First-principles data

amorphous SiAlON (29.9 at.% Si, 10 at.% Al, 30.6 at.% O and 29.4 at.% N) was studied in r2SCAN+rVV10 (remark: a learned potential made the glass), where its cv (harmonic, 500 K) equals 0.972 J g⁻¹ K⁻¹ and its cv (harmonic, 600 K) equals 1.04 J g⁻¹ K⁻¹.

Within r2SCAN+rVV10 and r2SCAN, WS2 in P-6m2 is found to have a Fröhlich α (electrons) of 0.002, an electron polaron binding energy of 0.11 meV, a polaronic electron mass of 0.66 m_0, a Fröhlich coupling constant α for holes of 0.003, a stabilisation energy of the hole polaron of 0.12 meV and a hole polaron effective mass of 0.88 m_0.

Experiment gives ZnSO4·7H2O (P212121) a formation enthalpy of -3077.8 kJ/mol for ZnSO4(H2O)7, or -1.1815 eV/atom (298 K). Within r2SCAN+D3, ZnSO4·7H2O in P212121 is found to have an E_f of -1.2 eV/atom.

Within r2SCAN+rVV10, P-1 HfZrO4(101) [baddeleyite (-101)] on P63/mmc BN(0001) is found to have an ideal work of separation of 0.44 J m⁻², a d_min (film–substrate) of 1.54 Å and an interface dipole (ID) of -0.17 eV.